{"formula": "Ag2Si2Zn", "sg": "C2/m", "xc": "DFT-LDA", "lowest optical phonon at the zone centre (negative if imaginary) [cm⁻¹]": 57.76}
{"formula": "FeNbTi2V2", "sg": "C2/m", "xc": "r²SCAN", "lowest optical phonon at the zone centre (negative if imaginary) [cm⁻¹]": 126.1}
{"formula": "AuCoIn4", "sg": "P4/mmm", "xc": "PET-OMat-S (machine-learned potential)", "lowest optical phonon at the zone centre (negative if imaginary) [cm⁻¹]": 65.57}
{"formula": "CN3RuW3", "sg": "Amm2", "xc": "GGA-PBEsol", "lowest optical phonon at the zone centre (negative if imaginary) [cm⁻¹]": -158.0}
{"formula": "AgAl4", "sg": "R-3m", "xc": "EAM (force field)", "lowest optical phonon at the zone centre (negative if imaginary) [cm⁻¹]": 57.25}
{"formula": "Bi2Se6Sr3", "sg": "R-3m", "case": "-0.5% [1-100] uniaxial strain", "xc": "MACE-MPA-0+D3(BJ) (machine-learned potential)", "lowest optical phonon at the zone centre (negative if imaginary) [cm⁻¹]": 26.53}
{"formula": "Al2Ga3P6Tl", "sg": "P3m1", "xc": "GFN1-xTB (tight binding)", "lowest optical phonon at the zone centre (negative if imaginary) [cm⁻¹]": 31.47}
{"formula": "S7Sc4Sn", "sg": "P-3m1", "xc": "r2SCAN+rVV10", "lowest optical phonon at the zone centre (negative if imaginary) [cm⁻¹]": 19.98}
{"formula": "TiRuRhGe", "sg": "F-43m", "case": "on the lattice of MnRuRhGe", "xc": "HSE", "lowest optical phonon at the zone centre (negative if imaginary) [cm⁻¹]": 82.05}
{"formula": "PbB2HfSe6", "sg": "R-3", "xc": "HSE", "lowest optical phonon at the zone centre (negative if imaginary) [cm⁻¹]": 22.44}
{"formula": "CdGaScSe2Te2", "sg": "C2", "xc": "MACE-MPA-0 (machine-learned potential)", "lowest optical phonon at the zone centre (negative if imaginary) [cm⁻¹]": 41.07}
{"formula": "C2Lu4PSn", "sg": "P-6m2", "xc": "GGA-PBEsol", "lowest optical phonon at the zone centre (negative if imaginary) [cm⁻¹]": 49.65}